Calculations on the barium ruthenium cadmium hydride BaRuCdH6 (Cm) with DFT (r2SCAN) yield a conventional cell volume of 218.4 Å³, a number of formula units Z of 2 and a volume per atom of 12.13 Å³.
Calculations on Ba2PbF6 (Immm) with SevenNet-l3i5+D3(BJ) (machine-learned potential) yield a unit-cell volume of 348.5 Å³ and a number of formula units Z of 2.
Calculations on KHgAs (P63mc) with AM05 yield a unit cell volume of 197.5 Å³, a number of atoms in the cell of 6 and a volume per atom of 32.91 Å³.
Calculations on the hafnium iron lead germanide Hf3Fe3Pb2Ge (P-6) with SevenNet-0 (machine-learned potential) yield a unit-cell volume (Z = 1) of 162.1 Å³ and a volume per atom of 18.02 Å³.
Calculations on spinel ZnSc2S4 with DFT (r2SCAN) yield a volume of the conventional unit cell (56 atoms) of 1155 Å³.
Calculations on Nb (Fd-3m) with HSEsol yield a conventional cell volume of 433.2 Å³ and a number of atoms in the cell of 24.
With PBE+SOC, we obtain for the tantalum molybdenum nitride TaMo2N3 (P63/mmc) a cell volume V of 124.2 Å³, a number of formula units Z of 2 and a volume per atom of 10.35 Å³.
Calculations on IrRu3 intermetallic (Cmmm) with PET-OMat-S (machine-learned potential) yield a cell volume V (8 atoms) of 111.8 Å³.
Calculations on the sodium niobium oxide NaNbO3 (Pm-3m) with DFT (PBE) yield a unit cell volume (5 atoms) of 62.75 Å³.
With GFN1-xTB (tight binding), we obtain for ordered Zr0.75Ti0.25Se2 (Immm) a cell volume (48 atoms) of 1167 Å³.
With DFT (r2SCAN), we obtain for Sc3Co3Al intermetallic (Cmcm) a unit cell volume of 452.2 Å³ and a number of atoms in the cell of 28.
With PET-OMat-S (machine-learned potential), we obtain for cubic perovskite AgZnF3 a unit-cell volume (Z = 1) of 67.53 Å³.